Computed values

r²SCAN predicts that In2ZnLi2Se4S (Cm, No. 8) has a cell volume (Z = 2) of 495.3 Å³ and a volume per atom of 24.76 Å³. PET-OMat-S (machine-learned potential) gives NaLi2Lu3S6 (C2/m) a cell volume of 489.2 Å³, a number of atoms in the cell of 24 and a volume per atom of 20.38 Å³. GGA-PBEsol gives PtCrTe2 (P-3m1, No. 164) a unit-cell volume of 84.41 Å³ and a number of atoms in the cell of 4. PET-MAD-S 1.6 (machine-learned potential) gives Ni5CoS8 (F-43m, No. 216) a unit-cell volume (Z = 4) of 817.9 Å³ and a volume per atom of 14.60 Å³. GGA-PBEsol predicts that ordered Y3Zn2In0.5Ga0.5 (C2/m, No. 12) has a volume of the conventional unit cell of 540.5 Å³ and a number of atoms in the cell of 24. MACE-MPA-0 (machine-learned potential) gives Co2PdPtGe4 (Pm, No. 6) a unit-cell volume (8 atoms) of 119.4 Å³. r²SCAN predicts that Hf2Nb3AlN6 (Amm2) has a volume of the unit cell of 257.3 Å³ and a number of formula units Z of 2. vdW-DF2 gives Ga4Si2SeS (I-4, No. 82) a cell volume of 400.5 Å³ and a number of formula units Z of 2. MACE-MPA-0 (machine-learned potential) gives PdNi7Si8 (Cm) a volume of the unit cell of 398.0 Å³, a number of formula units Z of 2 and a volume per atom of 12.44 Å³. SevenNet-l3i5 (machine-learned potential) gives ordered LaP0.8As0.2 (Immm, No. 71) a volume of the conventional unit cell (20 atoms) of 560.5 Å³ and a volume per atom of 28.02 Å³. EAM (force field) gives Ni2Pt3PdFe3 (Cm, No. 8) a unit cell volume of 226.3 Å³ and a number of atoms in the cell of 18. r²SCAN gives InGa2Sb3 (Cmc21) a unit cell volume of 740.2 Å³ and a number of atoms in the cell of 24. r²SCAN predicts that Pt7Co3 (C2/m, No. 12) has a unit-cell volume of 285.0 Å³ and a number of formula units Z of 2. DFT-LDA predicts that CoIrNb (P63/mmc, No. 194) has a cell volume V of 80.36 Å³ and a number of formula units Z of 2. r2SCAN+SOC predicts that TlAgNa2Br3Cl3 (P1, No. 1) has a unit-cell volume of 273.8 Å³ and a number of formula units Z of 1. GGA-PBEsol gives Zn2Ag3Mg3 (Immm, No. 71) a cell volume of 269.1 Å³, a number of formula units Z of 2 and a volume per atom of 16.82 Å³. GGA-PBEsol gives CaRhSi (P4/nmm) a conventional cell volume of 115.0 Å³ and a number of atoms in the cell of 6. r2SCAN+D3(BJ) gives NaCl a unit cell volume of 171.2 Å³ and a number of formula units Z of 4. r²SCAN gives MgSc3C (Pm-3m, No. 221) a unit cell volume (5 atoms) of 97.85 Å³ and a volume per atom of 19.57 Å³. GGA-PBEsol predicts that AuK2H (R-3m, No. 166) has a unit cell volume (hexagonal axes) of 335.1 Å³ and a number of formula units Z of 3. GGA-PBE gives InGaSbAs (R3m) a unit-cell volume (hexagonal axes, 12 atoms) of 363.3 Å³. SevenNet-l3i5 (machine-learned potential) gives W2Mo4Co3Ru (Amm2) a volume of the unit cell of 285.4 Å³ and a number of atoms in the cell of 20. rVV10 predicts that C10H12N2 (Cc, No. 9) has a unit cell volume (Z = 4) of 825.0 Å³. SevenNet-l3i5 (machine-learned potential) gives β-Lu2Si2O7 a volume of the unit cell (Z = 2) of 279.4 Å³. r2SCAN+rVV10 gives Np2MgK2S6 (C2/m, No. 12) a cell volume (22 atoms) of 596.0 Å³ and a volume per atom of 27.09 Å³. HSE predicts that Ti4Sc2C3 (C2/m, No. 12) has a unit cell volume (18 atoms) of 258.2 Å³ and a volume per atom of 14.34 Å³. PET-OMat-S (machine-learned potential) predicts that HfVF6 (I4/mmm) has a volume of the conventional unit cell (16 atoms) of 279.3 Å³. rev-vdW-DF2 gives AgIn2Au3 (C2/m, No. 12) a unit cell volume of 239.7 Å³, a number of atoms in the cell of 12 and a volume per atom of 19.97 Å³. GGA-PBE predicts that CaLaSbBr2 (P21/m) has a volume of the unit cell (Z = 2) of 374.3 Å³ and a volume per atom of 37.43 Å³. r²SCAN gives Pt2WSe4STe (Cm, No. 8) a conventional cell volume of 399.0 Å³, a number of formula units Z of 2 and a volume per atom of 22.17 Å³. r²SCAN predicts that ZrBe5 (P6/mmm, No. 191) has a unit cell volume of 62.39 Å³, a number of atoms in the cell of 6 and a volume per atom of 10.40 Å³. optB88-vdW predicts that ReSSe (R3m) has a unit cell volume (hexagonal axes) of 175.0 Å³ and a number of formula units Z of 3.